cubic KSbO3 / r2SCAN shifted to the HSE06 gap / photon energy at which the direct absorption coefficient reaches 10 μm⁻¹: 5.09 eV / α at 589 nm (direct transitions only): 0.00 per μm / η_max of an ideal 0.5 μm thick solar cell (direct transitions only): 0.0 %